Computed values

PBE+D2 run on SiGe (P-3m1) finished: volume of the unit cell = 84.00 Å³, number of formula units Z = 2
DFT-PBE run on Zn7Cr2Nb4 (R-3m) finished: volume of the conventional unit cell (hexagonal axes) = 576.4 Å³, number of atoms in the cell = 39
DFT-r2SCAN run on Cr2Hf3N5 (I4/mmm) finished: unit-cell volume (Z = 2) = 217.8 Å³
BEEF-vdW run on Au2LaSi2 (P4/nmm) finished: cell volume V = 202.6 Å³, number of formula units Z = 2, volume per atom = 20.26 Å³
DFT-r2SCAN run on AlPt2YP (P4/nmm) finished: unit cell volume (10 atoms) = 178.5 Å³
OFR2 run on PtPdCa2 (Fm-3m) finished: volume of the conventional unit cell = 329.3 Å³, number of atoms in the cell = 16, volume per atom = 20.58 Å³
rVV10 run on ottemannite tin sesquisulfide (Pnma) finished: cell volume V = 490.7 Å³, number of atoms in the cell = 20, volume per atom = 24.53 Å³
DFT-PBEsol run on In2Pt18TiHf3 (I4mm) finished: cell volume = 751.1 Å³, number of atoms in the cell = 48
rev-vdW-DF2 run on InZr4Hf (Cmmm) finished: cell volume = 270.3 Å³, number of atoms in the cell = 12
SevenNet-0 (machine-learned potential) run on WAg (Pm-3m) finished: conventional cell volume = 33.91 Å³, number of atoms in the cell = 2
r2SCAN+rVV10 run on thorium oxytelluride (P4/nmm) finished: volume of the conventional unit cell = 130.3 Å³, number of atoms in the cell = 6, volume per atom = 21.71 Å³
DFT-r2SCAN run on Nb12O29 (C2/m) finished: unit cell volume (82 atoms) = 1154 Å³
DFT-PBE run on WHfO5 (Pmn2_1) finished: unit cell volume (14 atoms) = 204.2 Å³
DFT-HSE06 run on SnPtO4 (I4_1md) finished: conventional cell volume (Z = 4) = 272.4 Å³, volume per atom = 11.35 Å³
DFT-PBEsol run on SnRuSe (P2_1/c) finished: volume of the unit cell = 238.4 Å³, number of formula units Z = 4
DFT-PBEsol run on bismuth germanate (I-43d) finished: volume of the unit cell (Z = 4) = 1157 Å³, volume per atom = 15.23 Å³
r2SCAN+U run on KMn5Se6O18 (C2/c) finished: unit cell volume = 1750 Å³, number of formula units Z = 4
PET-MAD-S 1.6 (machine-learned potential) run on SnV2 (I4/mmm) finished: conventional cell volume = 94.66 Å³, number of atoms in the cell = 6
r2SCAN+rVV10 run on C13H14AgBF4N2S2 (P-1) finished: volume of the unit cell (74 atoms) = 745.2 Å³, volume per atom = 10.07 Å³
DFT-HSE06 run on Ni2ZnCa2 (Immm) finished: cell volume (10 atoms) = 194.3 Å³
MACE-MPA-0 (machine-learned potential) run on AlGa2B2P5 (Cm) finished: cell volume = 335.0 Å³, number of formula units Z = 2
DFT-PBE run on CoRuMoTi3 (P4mm) finished: volume of the unit cell (6 atoms) = 87.41 Å³
SCAN run on triiron aluminide (Fm-3m) finished: unit-cell volume (16 atoms) = 190.6 Å³
DFT-PBEsol run on BiF3 (P63/mmc) finished: unit cell volume (8 atoms) = 102.3 Å³